First-principles data

We ran r²SCAN+U on tetragonal BaAc2Mn2O7 [I4/mmm] and found that its E_above_hull is 1 meV atom⁻¹, its density of states at the Fermi energy is 0.08 per eV per atom, its γ_band is 2.4 mJ/(mol K²), its density is 8.01 g/cm³ and its formation enthalpy with spin-orbit coupling is -2.995 eV per atom.
We ran r²SCAN+rVV10 on hexagonal CuIn6Sb2 [P-62m] and found that its E_above_hull is 141 meV atom⁻¹, its atomisation energy per atom is 2.82 eV per atom, its density of states at the Fermi energy is 0.42 per eV per atom, its γ_band is 8.82 mJ/(mol K²), its density is 7.33 g/cm³ and its formation enthalpy with spin-orbit coupling is 0.027 eV per atom.
When cubic ScNiRuAl [F-43m] is calculated with r²SCAN, the E_above_hull is 8 meV atom⁻¹, the atomisation energy per atom is 5.32 eV per atom, the density of states at the Fermi energy is 0.17 per eV per atom, the γ_band is 1.64 mJ/(mol K²) and the density is 6.81 g/cm³.
We ran r²SCAN on tetragonal ScTiN2 [P4/mmm] and found that its E_above_hull is 37 meV atom⁻¹, its atomisation energy per atom is 6.60 eV per atom, its density of states at the Fermi energy is 0.28 per eV per atom, its γ_band is 2.64 mJ/(mol K²) and its density is 4.85 g/cm³.
We ran r²SCAN on tetragonal HfTe [I41md] and found that its E_above_hull is 66 meV atom⁻¹, its atomisation energy per atom is 5.06 eV per atom, its density of states at the Fermi energy is 0.05 per eV per atom, its γ_band is 0.24 mJ/(mol K²), its density is 10.82 g/cm³ and its formation enthalpy with spin-orbit coupling is -0.734 eV per atom.
We ran r²SCAN on tetragonal Sc4MnAg3 [P4/mmm] and found that its E_above_hull is 21 meV atom⁻¹, its atomisation energy per atom is 3.70 eV per atom, its density of states at the Fermi energy is 0.86 per eV per atom, its γ_band is 16.16 mJ/(mol K²) and its density is 5.85 g/cm³.
We ran r²SCAN on tetragonal Sc5ZrPt4 [P4/mmm] and found that its E_above_hull is 94 meV atom⁻¹, its atomisation energy per atom is 5.90 eV per atom, its density of states at the Fermi energy is 0.64 per eV per atom, its γ_band is 15.0 mJ/(mol K²), its density is 9.63 g/cm³ and its formation enthalpy with spin-orbit coupling is -1.021 eV per atom.
When orthorhombic Ca5Pd6Sn [Immm] is calculated with r²SCAN, the E_above_hull is 85 meV atom⁻¹, the atomisation energy per atom is 3.85 eV per atom, the density of states at the Fermi energy is 0.37 per eV per atom, the γ_band is 10.4 mJ/(mol K²), the density is 6.39 g/cm³ and the formation enthalpy with spin-orbit coupling is -0.651 eV per atom.
We ran r²SCAN on LaAg2Au4 [I4/mmm] and found that its E_above_hull is 12 meV atom⁻¹, its atomisation energy per atom is 3.81 eV per atom, its density of states at the Fermi energy is 0.51 per eV per atom, its γ_band is 8.40 mJ/(mol K²), its density is 13.41 g/cm³ and its formation enthalpy with spin-orbit coupling is -0.473 eV per atom.
We ran r²SCAN on orthorhombic MgNiSn2 [Cmcm] and found that its E_above_hull is 90 meV atom⁻¹, its atomisation energy per atom is 3.34 eV per atom, its density of states at the Fermi energy is 0.37 per eV per atom, its γ_band is 3.52 mJ/(mol K²), its density is 6.74 g/cm³ and its formation enthalpy with spin-orbit coupling is -0.113 eV per atom.
When monoclinic Li2CrVSe4 [P2/m] is calculated with r²SCAN, the E_above_hull is 17 meV atom⁻¹, the atomisation energy per atom is 3.80 eV per atom, the density of states at the Fermi energy is 0.05 per eV per atom, the γ_band is 0.96 mJ/(mol K²) and the density is 4.81 g/cm³.
When tetragonal Ba2SrSbN [P4/mmm] is calculated with r²SCAN+rVV10, the E_above_hull is 64 meV atom⁻¹, the atomisation energy per atom is 3.88 eV per atom, the density of states at the Fermi energy is 0.04 per eV per atom, the γ_band is 0.50 mJ/(mol K²), the density is 5.30 g/cm³ and the formation enthalpy with spin-orbit coupling is -1.082 eV per atom.
When orthorhombic Y2Au3Zn2 [Cmcm] is calculated with r²SCAN, the E_above_hull is 42 meV atom⁻¹, the atomisation energy per atom is 3.76 eV per atom, the density of states at the Fermi energy is 0.51 per eV per atom, the γ_band is 8.40 mJ/(mol K²), the density is 10.36 g/cm³ and the formation enthalpy with spin-orbit coupling is -0.725 eV per atom.
We ran r²SCAN on orthorhombic calcium monosilicide (CaSi) [Cmcm] and found that its E_above_hull is 22 meV atom⁻¹, its atomisation energy per atom is 3.96 eV per atom, its density of states at the Fermi energy is 0.42 per eV per atom, its γ_band is 1.96 mJ/(mol K²) and its density is 2.38 g/cm³. In experiments on CaSi (orthorhombic, Cmcm), the density is 2.39 g/cm³ (298 K).
When Rb3Pu3VS8 [R-3m] is calculated with r²SCAN+rVV10, the E_above_hull is 52 meV atom⁻¹, the atomisation energy per atom is 4.63 eV per atom, the density of states at the Fermi energy is 0.50 per eV per atom, the γ_band is 17.8 mJ/(mol K²), the density is 5.10 g/cm³ and the formation enthalpy with spin-orbit coupling is -1.746 eV per atom.
When orthorhombic La3Au9In2 [Immm] is calculated with r²SCAN, the E_above_hull is 42 meV atom⁻¹, the atomisation energy per atom is 4.07 eV per atom, the density of states at the Fermi energy is 0.44 per eV per atom, the γ_band is 14.4 mJ/(mol K²), the density is 12.76 g/cm³ and the formation enthalpy with spin-orbit coupling is -0.702 eV per atom.
When orthorhombic Sr3InGa [Cmcm] is calculated with r²SCAN, the E_above_hull is 76 meV atom⁻¹, the density of states at the Fermi energy is 0.36 per eV per atom, the γ_band is 4.20 mJ/(mol K²) and the density is 4.08 g/cm³.
When monoclinic Ti4Cu2Ga5 [P2/m] is calculated with r²SCAN, the E_above_hull is 54 meV atom⁻¹, the atomisation energy per atom is 4.09 eV per atom, the density of states at the Fermi energy is 0.60 per eV per atom, the γ_band is 15.5 mJ/(mol K²) and the density is 6.70 g/cm³.
We ran r²SCAN on monoclinic Ni6CuGa3 [P21/m] and found that its E_above_hull is 53 meV atom⁻¹, its atomisation energy per atom is 4.28 eV per atom, its density of states at the Fermi energy is 0.52 per eV per atom, its γ_band is 12.3 mJ/(mol K²) and its density is 9.13 g/cm³.
When tetragonal Sr5In4Sn [P4/mmm] is calculated with r²SCAN, the E_above_hull is 75 meV atom⁻¹, the atomisation energy per atom is 2.75 eV per atom, the density of states at the Fermi energy is 0.51 per eV per atom, the γ_band is 11.9 mJ/(mol K²), the density is 5.06 g/cm³ and the formation enthalpy with spin-orbit coupling is -0.568 eV per atom.
When tetragonal Ca2PdGa7 [P-4m2] is calculated with r²SCAN, the E_above_hull is 18 meV atom⁻¹, the atomisation energy per atom is 3.33 eV per atom, the density of states at the Fermi energy is 0.29 per eV per atom, the γ_band is 6.8 mJ/(mol K²) and the density is 5.80 g/cm³.
When La3Sc2Ge3 [P63/mcm] is calculated with r²SCAN, the E_above_hull is 114 meV atom⁻¹, the atomisation energy per atom is 4.72 eV per atom, the density of states at the Fermi energy is 0.60 per eV per atom, the γ_band is 11.44 mJ/(mol K²) and the density is 5.71 g/cm³.
We ran r²SCAN on trigonal AlRu2O6 [P321] and found that its E_above_hull is 23 meV atom⁻¹, its atomisation energy per atom is 5.39 eV per atom, its density of states at the Fermi energy is 0.17 per eV per atom, its γ_band is 3.60 mJ/(mol K²) and its density is 6.11 g/cm³.
When orthorhombic Au2GaSn [Pmmn] is calculated with r²SCAN, the E_above_hull is 23 meV atom⁻¹, the atomisation energy per atom is 3.39 eV per atom, the density of states at the Fermi energy is 0.29 per eV per atom, the γ_band is 2.76 mJ/(mol K²), the density is 11.64 g/cm³ and the formation enthalpy with spin-orbit coupling is -0.164 eV per atom.